Simulation summary

F-43m ScPdSb(100) on I4/mmm Sr3Ti2O7(001) by r2SCAN+rVV10 -> W_sep 0.703 J/m^2, shortest nearest-neighbor distance across the interface 2.18 angstrom, interface dipole potential 1.53 eV
P4/nmm SnO(001) on Fm-3m SrS(100) by r2SCAN+rVV10 -> W_sep 0.28 J/m^2, shortest nearest-neighbor distance across the interface 3.58 angstrom, interface dipole potential 0.22 eV
R-3m NaYS2(10-14) on P4/nmm BaHfN2(001) by r2SCAN+rVV10 -> W_sep 1.14 J/m^2, shortest nearest-neighbor distance across the interface 2.49 angstrom, interface dipole potential 2.88 eV
rhombohedral Bi(01-12) on a tetragonal ZnF₂(100) substrate by r2SCAN+rVV10 (remark: this method failed a lab check: work of separation) -> W_sep 0.31 J/m^2
cubic ScPd₃(100) on a tetragonal ZnIn₂Se₄(100) substrate by r2SCAN+rVV10 (remark: this method failed a lab check: work of separation) -> W_sep 1.75 J/m^2
Fm-3m LaS(100) on P213 CoSi(100) by r2SCAN+rVV10 -> W_sep 1.91 J/m^2, shortest nearest-neighbor distance across the interface 2.50 angstrom, ΔΦ (LaS relative to CoSi) -2.58 eV
tetragonal Ca₂ZnN₂(001) on a cubic MgS(100) substrate by r2SCAN+rVV10 -> W_sep 1.45 J/m^2, shortest nearest-neighbor distance across the interface 2.35 angstrom, interface dipole potential -3.14 eV
tetragonal In(101) on a hexagonal RhTe(10-10) substrate, fit 2 by r2SCAN+rVV10 -> W_sep 1.29 J/m^2, shortest nearest-neighbor distance across the interface 2.68 angstrom, ΔΦ (In relative to RhTe) -0.787 eV